Simulation summary

| Compound | Space group | Method | Remark | Result |
|---|---|---|---|---|
| orthorhombic potassium metazirconate | #62 | r2SCAN+rVV10 | - | unit cell volume 419.5 Å³; number of atoms in the cell 24; volume per atom 17.48 Å³ |
| orthorhombic Sr3As4 | #43 | r2SCAN+rVV10 | - | unit cell volume (56 atoms) 1584 Å³ |
| monoclinic Au5Ta | #12 | HISS+SOC | - | volume of the unit cell (Z = 2) 207.5 Å³ |
| tetragonal MnBa3Se5 | #140 | r2SCAN+rVV10 | - | conventional cell volume 1076 Å³; number of formula units Z 4 |
| rhombohedral Ge3Si2 | #166 | Tersoff (force field) | - | cell volume (hexagonal axes, 30 atoms) 646.0 Å³ |
| ZrCd | P4/nmm | LAK | - | volume of the conventional unit cell 93.95 Å³; number of atoms in the cell 4; volume per atom 23.49 Å³ |
| K2HgF6 | Fm-3m | DFT-PBEsol | - | cell volume (Z = 4) 586.6 Å³ |
| monoclinic NbSeI3 | #13 | r2SCAN+D4 | - | cell volume 707.2 Å³; number of formula units Z 4; volume per atom 35.36 Å³ |
| cubic GaPd2Sc | #225 | DFT-PBE | - | unit-cell volume (16 atoms) 261.0 Å³ |
| orthorhombic PdCo35Y12B24 | #65 | DFT-r2SCAN | - | unit cell volume 1561 Å³; number of formula units Z 2 |
| C16H8F4I2N2O2 | P-1 | r2SCAN+D3(BJ) | - | conventional cell volume (34 atoms) 428.4 Å³ |
| triclinic Ta2CuF12 | #2 | r2SCAN+rVV10 | - | cell volume 195.9 Å³; number of atoms in the cell 15 |
| orthorhombic MnCa3O4 | #36 | r2SCAN+rVV10 | - | volume of the conventional unit cell 428.5 Å³; number of formula units Z 4; volume per atom 13.39 Å³ |
| 1T-hafnium(IV) selenide | #164 | optPBE-vdW | - | volume of the unit cell (Z = 1) 78.88 Å³ |
| SrSc2Se4 | P2/m | r2SCAN+rVV10 | - | unit cell volume 187.7 Å³; number of atoms in the cell 7 |
| orthorhombic HgBaTe2 | #29 | r2SCAN+rVV10 | - | cell volume 599.2 Å³; number of formula units Z 4 |
| rhombohedral ScY3La4S8 | #166 | DFT-r2SCAN | - | volume of the conventional unit cell (hexagonal axes, 48 atoms) 1094 Å³; volume per atom 22.79 Å³ |
| orthorhombic GaAu2Nb | #65 | DFT-PBEsol | - | unit-cell volume 134.0 Å³; number of formula units Z 2 |
| tetragonal Ni2CaP4 | #139 | DFT-r2SCAN | - | cell volume 228.8 Å³; number of atoms in the cell 14 |
| Cs2RbRhF6 | Fm-3m | DFT-r2SCAN | - | unit cell volume (40 atoms) 791.6 Å³ |
| rhombohedral cobaltic fluoride | #167 | DFT-r2SCAN | - | cell volume V (hexagonal axes, Z = 6) 288.2 Å³ |
| hexagonal MoZr2B6 | #191 | MS1 | - | unit-cell volume (9 atoms) 87.63 Å³ |
| tetragonal CaRbCsH4 | #107 | DFT-r2SCAN | - | cell volume V 313.0 Å³; number of atoms in the cell 14 |
| tetragonal CoSc4 | #87 | DFT (LDA) | - | unit cell volume (10 atoms) 190.2 Å³ |
| monoclinic NbHf5N6 | #12 | MACE-MPA-0 (machine-learned potential) | - | unit cell volume 277.7 Å³; number of atoms in the cell 24; volume per atom 11.57 Å³ |
| orthorhombic chromium carbonyl | #62 | PBE+D3 | D3 may have made this false | cell volume V 808.6 Å³; number of formula units Z 4; volume per atom 15.55 Å³ |
| monoclinic Ga4P3F3 | #5 | DFT-PBE | - | unit cell volume 353.4 Å³; number of formula units Z 2 |
| rhombohedral bismuth triselenide | #166 | PBEsol+D3(BJ) | - | volume of the conventional unit cell (hexagonal axes) 407.6 Å³; number of atoms in the cell 15; volume per atom 27.17 Å³ |
| rhombohedral GaAg2Ba | #166 | DFT-PBEsol | - | volume of the conventional unit cell (hexagonal axes, 12 atoms) 308.2 Å³; volume per atom 25.69 Å³ |
| monoclinic disodium phosphite | #14 | DFT-r2SCAN | - | unit cell volume 334.0 Å³; number of atoms in the cell 28 |
| 2H-copper scandium oxide | #194 | DFT-r2SCAN | - | cell volume (Z = 2) 101.7 Å³ |
| CaNb3O6 | P6322 | DFT-PBEsol | - | volume of the unit cell (Z = 2) 260.4 Å³ |